Simulation summary

La$_6$VN (P2$_1$/m, monoclinic)
functional: PET-OMat, harmonic, on a structure that the potential relaxed and DFT didn't
upper-to-lower edge frequency ratio of the lowest phonon band gap (machine-learning potential, 1 if no gap): 1.02
E$_{ZP}$ (ML potential): 26.3 meV per atom
vibrational entropy at 298 K from a machine-learning potential: 368.0 J/(mol K)

BaTi15C12O6 (P-31m), element: Ba
functional: a learned potential, harmonic, on a structure that the potential relaxed and DFT didn't
upper-to-lower edge frequency ratio of the lowest phonon band gap (machine-learning potential, 1 if no gap): 1
E$_{ZP}$ (ML potential): 80.3 meV per atom
vibrational entropy at 298 K from a machine-learning potential: 469 J/(mol K)
centroid of the Ba partial VDOS from a machine-learned force field (MLFF): 94 cm^-1
1D u$_{rms}$ (Ba, 298 K, ML potential): 0.092 angstrom

Ba$_2$Lu$_2$O$_5$ (Ima2, orthorhombic)
functional: a learned potential, harmonic, on a structure that the potential relaxed and DFT didn't
upper-to-lower edge frequency ratio of the lowest phonon band gap (machine-learning potential, 1 if no gap): 1.1
E$_{ZP}$ (ML potential): 47.7 meV per atom
vibrational entropy at 298 K from a machine-learning potential: 250.2 J/(mol K)

CsVWO$_6$ (Cc, monoclinic)
functional: a learned potential, harmonic, on a structure that the potential relaxed and DFT didn't
upper-to-lower edge frequency ratio of the lowest phonon band gap (machine-learning potential, 1 if no gap): 1.15
E$_{ZP}$ (ML potential): 69.7 meV per atom
vibrational entropy at 298 K from a machine-learning potential: 199.8 J/(mol K)

La$_{32}$CTe$_{23}$ (I-4, tetragonal), element: C
functional: a learned potential, harmonic, on a structure that the potential relaxed and DFT didn't
upper-to-lower edge frequency ratio of the lowest phonon band gap (machine-learning potential, 1 if no gap): 1.05
E$_{ZP}$ (ML potential): 20.2 meV per atom
vibrational entropy at 298 K from a machine-learning potential: 2430 J/(mol K)
centroid of the C partial VDOS from a machine-learned force field (MLFF): 254 cm^-1
1D u$_{rms}$ (C, 298 K, ML potential): 0.155 angstrom

Eu$_3$Dy$_2$Si$_3$ (P4/mbm, tetragonal)
functional: PET-OMat, harmonic, on a structure that the potential relaxed and DFT didn't
upper-to-lower edge frequency ratio of the lowest phonon band gap (machine-learning potential, 1 if no gap): 1.52
E$_{ZP}$ (ML potential): 24.4 meV per atom
vibrational entropy at 298 K from a machine-learning potential: 332.8 J/(mol K)

Na$_9$RhSi$_6$O$_{18}$ (R3c, rhombohedral)
functional: a learned potential, harmonic, on a structure that the potential relaxed and DFT didn't
upper-to-lower edge frequency ratio of the lowest phonon band gap (machine-learning potential, 1 if no gap): 1.05
E$_{ZP}$ (ML potential): 80.3 meV per atom
vibrational entropy at 298 K from a machine-learning potential: 595 J/(mol K)

Ga$_2$N (C222$_1$, orthorhombic)
functional: PET-MAD, harmonic, on a structure that the potential relaxed and DFT didn't
upper-to-lower edge frequency ratio of the lowest phonon band gap (machine-learning potential, 1 if no gap): 1.57
E$_{ZP}$ (ML potential): 60.0 meV per atom
vibrational entropy at 298 K from a machine-learning potential: 71.4 J/(mol K)

Sr$_4$Mg$_4$Co$_3$Sn(PO$_4$)$_8$ (P1, triclinic)
functional: a learned potential, harmonic, on a structure that the potential relaxed and DFT didn't
upper-to-lower edge frequency ratio of the lowest phonon band gap (machine-learning potential, 1 if no gap): 1.02
E$_{ZP}$ (ML potential): 85.7 meV per atom
vibrational entropy at 298 K from a machine-learning potential: 931 J/(mol K)

Na$_3$Sr$_2$NbO$_6$ (Fddd, orthorhombic)
functional: a learned potential, harmonic, on a structure that the potential relaxed and DFT didn't
upper-to-lower edge frequency ratio of the lowest phonon band gap (machine-learning potential, 1 if no gap): 1.04
E$_{ZP}$ (ML potential): 53.9 meV per atom
vibrational entropy at 298 K from a machine-learning potential: 271 J/(mol K)

ZrSi$_6$ (Cmcm, orthorhombic)
functional: PET-MAD, harmonic, on a structure that the potential relaxed and DFT didn't
upper-to-lower edge frequency ratio of the lowest phonon band gap (machine-learning potential, 1 if no gap): 1
E$_{ZP}$ (ML potential): 55.2 meV per atom
vibrational entropy at 298 K from a machine-learning potential: 153.3 J/(mol K)

MgNiZrO4 (P2)
functional: PET-OMat, harmonic, on a structure that the potential relaxed and DFT didn't
upper-to-lower edge frequency ratio of the lowest phonon band gap (machine-learning potential, 1 if no gap): 1.01
E$_{ZP}$ (ML potential): 63.4 meV per atom
vibrational entropy at 298 K from a machine-learning potential: 128.8 J/(mol K)

BaGe$_2$NbN$_5$ (R3m, rhombohedral)
functional: PET-MAD, harmonic, on a structure that the potential relaxed and DFT didn't
upper-to-lower edge frequency ratio of the lowest phonon band gap (machine-learning potential, 1 if no gap): 1.03
E$_{ZP}$ (ML potential): 73.2 meV per atom
vibrational entropy at 298 K from a machine-learning potential: 171.0 J/(mol K)

Zr$_{27}$Ti$_{26}$C$_{54}$As (P-1, triclinic), element: As
functional: a learned potential, harmonic, on a structure that the potential relaxed and DFT didn't
upper-to-lower edge frequency ratio of the lowest phonon band gap (machine-learning potential, 1 if no gap): 1.08
E$_{ZP}$ (ML potential): 76.1 meV per atom
vibrational entropy at 298 K from a machine-learning potential: 1598 J/(mol K)
centroid of the As partial VDOS from a machine-learned force field (MLFF): 97 cm^-1
1D u$_{rms}$ (As, 298 K, ML potential): 0.125 angstrom

La$_2$PtGe (Amm2, orthorhombic)
functional: a learned potential, harmonic, on a structure that the potential relaxed and DFT didn't
upper-to-lower edge frequency ratio of the lowest phonon band gap (machine-learning potential, 1 if no gap): 1
E$_{ZP}$ (ML potential): 19.3 meV per atom
vibrational entropy at 298 K from a machine-learning potential: 177.6 J/(mol K)

Sr$_7$Mg$_{16}$MnP$_{16}$ (Cm, monoclinic), element: Mn
functional: a learned potential, harmonic, on a structure that the potential relaxed and DFT didn't
upper-to-lower edge frequency ratio of the lowest phonon band gap (machine-learning potential, 1 if no gap): 1
E$_{ZP}$ (ML potential): 41.3 meV per atom
vibrational entropy at 298 K from a machine-learning potential: 1080 J/(mol K)
centroid of the Mn partial VDOS from a machine-learned force field (MLFF): 82 cm^-1
1D u$_{rms}$ (Mn, 298 K, ML potential): 0.167 angstrom

LuYO2(O2) (Cm)
functional: a learned potential, harmonic, on a structure that the potential relaxed and DFT didn't
upper-to-lower edge frequency ratio of the lowest phonon band gap (machine-learning potential, 1 if no gap): 1.52
E$_{ZP}$ (ML potential): 65.7 meV per atom
vibrational entropy at 298 K from a machine-learning potential: 114.6 J/(mol K)

GdIn$_2$O$_4$ (R3m, rhombohedral)
functional: PET-OMat, harmonic, on a structure that the potential relaxed and DFT didn't
upper-to-lower edge frequency ratio of the lowest phonon band gap (machine-learning potential, 1 if no gap): 1.03
E$_{ZP}$ (ML potential): 50.4 meV per atom
vibrational entropy at 298 K from a machine-learning potential: 178.5 J/(mol K)

La$_3$SiTe$_2$ (I4/mmm, tetragonal)
functional: a learned potential, harmonic, on a structure that the potential relaxed and DFT didn't
upper-to-lower edge frequency ratio of the lowest phonon band gap (machine-learning potential, 1 if no gap): 1.13
E$_{ZP}$ (ML potential): 23.3 meV per atom
vibrational entropy at 298 K from a machine-learning potential: 243.6 J/(mol K)

Bi$_2$CuInO$_6$ (P-1, triclinic)
functional: PET-MAD, harmonic, on a structure that the potential relaxed and DFT didn't
upper-to-lower edge frequency ratio of the lowest phonon band gap (machine-learning potential, 1 if no gap): 1
E$_{ZP}$ (ML potential): 52.9 meV per atom
vibrational entropy at 298 K from a machine-learning potential: 254 J/(mol K)

Ga$_3$Te$_2$ (P-3m1, trigonal)
functional: PET-MAD, harmonic, on a structure that the potential relaxed and DFT didn't
upper-to-lower edge frequency ratio of the lowest phonon band gap (machine-learning potential, 1 if no gap): 1.32
E$_{ZP}$ (ML potential): 24.4 meV per atom
vibrational entropy at 298 K from a machine-learning potential: 207.5 J/(mol K)

Ti$_3$Ru$_2$OsP$_3$ (Amm2, orthorhombic)
functional: a learned potential, harmonic, on a structure that the potential relaxed and DFT didn't
upper-to-lower edge frequency ratio of the lowest phonon band gap (machine-learning potential, 1 if no gap): 1.09
E$_{ZP}$ (ML potential): 44.3 meV per atom
vibrational entropy at 298 K from a machine-learning potential: 233.1 J/(mol K)

InAlSnO$_5$ (P2/m, monoclinic)
functional: PET-MAD, harmonic, on a structure that the potential relaxed and DFT didn't
upper-to-lower edge frequency ratio of the lowest phonon band gap (machine-learning potential, 1 if no gap): 1
E$_{ZP}$ (ML potential): 74.0 meV per atom
vibrational entropy at 298 K from a machine-learning potential: 137.6 J/(mol K)

Ba$_7$GdAlZrTi$_6$O$_{24}$ (R3m, rhombohedral), element: Gd
functional: a learned potential, harmonic, on a structure that the potential relaxed and DFT didn't
upper-to-lower edge frequency ratio of the lowest phonon band gap (machine-learning potential, 1 if no gap): 1.07
E$_{ZP}$ (ML potential): 61.0 meV per atom
vibrational entropy at 298 K from a machine-learning potential: 844 J/(mol K)
centroid of the Gd partial VDOS from a machine-learned force field (MLFF): 87 cm^-1
1D u$_{rms}$ (Gd, 298 K, ML potential): 0.119 angstrom